Computed values

## monoclinic RhInAg₂F₈ (Cm)
r²SCAN+rVV10 results
volume of the conventional unit cell: 345.6 Å³
number of formula units Z: 2
volume per atom: 14.40 Å³

## orthorhombic Bi₂PdMg (Cmcm)
r²SCAN+rVV10 results
volume of the conventional unit cell: 385.9 Å³
number of atoms in the cell: 16

## tetragonal MoAl₂ (P4/mmm)
DFT (PBE) results
volume of the conventional unit cell (3 atoms): 57.57 Å³

## cubic InCuAu (F4̄3m)
r2SCAN meta-GGA results
volume of the conventional unit cell (12 atoms): 240.1 Å³
volume per atom: 20.01 Å³

## orthorhombic IrAlZnO₄ (Imma)
r2SCAN meta-GGA results
volume of the conventional unit cell: 291.5 Å³
number of formula units Z: 4

## orthorhombic ordered SrMgSi₀.₅Ge₀.₅ (Pmc2₁)
optPBE-vdW results
volume of the conventional unit cell: 309.4 Å³
number of atoms in the cell: 12

## BaCd (Pm-3m)
r2SCAN meta-GGA results
volume of the conventional unit cell (Z = 1): 76.24 Å³

## Sr2BiTaO6 (R3)
DFT (PBE) results
volume of the conventional unit cell (hexagonal axes): 468.3 Å³
number of atoms in the cell: 30

## tetragonal PtNi₂Co (P4/mmm)
r2SCAN meta-GGA results
volume of the conventional unit cell (Z = 1): 48.04 Å³

## In7P4Sb3 (R3m)
r2SCAN meta-GGA results
volume of the conventional unit cell (hexagonal axes, Z = 3): 1244 Å³

## GaAlO3 (R32)
DFT (PBEsol) results
volume of the conventional unit cell (hexagonal axes): 274.0 Å³
number of formula units Z: 6

## monoclinic ordered Mg₀.₇₅Hg₀.₂₅S₀.₅Se₀.₂₅Te₀.₂₅ (Cm)
r2SCAN meta-GGA results
volume of the conventional unit cell (16 atoms): 430.3 Å³